According to r2SCAN, GaTlCs6Sb4 (space group Cm) has a M_tot per f.u. of 0.00 μB.
According to PBE, BiTlTe2 (space group R-3m) has a total magnetic moment of 0.00 μB per formula unit.
At the r²SCAN+U level, MoLiNa2Cl6 (space group R3) shows a net moment per formula unit of 3.0 μB.
At the HSE06 level, RuScK2O6 (space group Amm2) (remark: doubtful: the cells may be in different spin or electronic states, so their differences needn't come from the stated change; another spin order may be lower) shows a magnetic moment of 1.0 μB/formula unit.
According to r²SCAN+rVV10, Ba4Sb2N (space group I4/mmm) has a magnetic moment per formula unit of 0.74 μB.
According to r²SCAN+U, ZrNiMgO4 (space group P1) (remark: the magnetic order is undecided) has a magnetic moment per formula unit of 2.00 μB.
At the r2SCAN level, FeCSi (space group C2/m) (remark: not the ground state) shows a total magnetic moment of 0.67 μB per formula unit.
According to r2SCAN, AlIr4RhSc2B2 (space group P4/mbm) has a M_tot per f.u. of 0.00 μB.
According to r2SCAN, Ni6InSb (space group P4/mmm) (remark: the magnetic order is undecided) has a net moment per formula unit of 0.23 μB.
At the r²SCAN+U+rVV10 level, MnTl2Cl4 (space group P2_1/m) shows a net magnetic moment of 0.00 μB per formula unit.
At the r2SCAN level, MnLaBaH6 (space group F-43m) shows a net magnetic moment of 0.00 μB per formula unit.
According to r2SCAN, GaFe3N (space group R-3m) has a magnetic moment of 0.00 μB/formula unit.